formula & symmetry & case & functional & remark & substitutional energy [eV] \\
\hline
In8P4As3Sb & P3m1 & S substituting for As (site 3 of 3), 1 in 9 & PBEsol & - & -0.04 \\
Y5Pd4In & P4/mmm & Ca-on-Y substitution (Ca_{Y}) (14-fold site), 1 in 20 & PET-MAD-S 1.6 (machine-learned potential) & - & 0.32 \\
AuIn & P63/mmc & Pb substituting for In, 1 in 16 & optB88-vdW & doubtful: it includes the strain energy of another functional's geometry & 0.37 \\
rutile ruthenium dioxide & - & Na-on-Ru substitution (Na_{Ru}), 1 in 8 & PET-OMAD-S (machine-learned potential) & - & 0.43 \\
Mg2Ni3In3 & P63/mcm & Ge substituting for In, 1 in 12 & BLYP & doubtful: it includes the strain energy of another functional's geometry & -0.13 \\
CaLa2Pd3 & P4/mmm & Y-on-La substitution (Y_{La}), 1 in 8 & r2SCAN & - & -0.22 \\
CdGa2SnO6 & C2/c & In-on-Sn substitution (In_{Sn}), 1 in 4 & PBEsol & - & 2.25 \\
MgInSiN3 & Cc & Ge-on-Si substitution (Ge_{Si}), 1 in 8 & PET-OMat-S (machine-learned potential) & - & 2.41 \\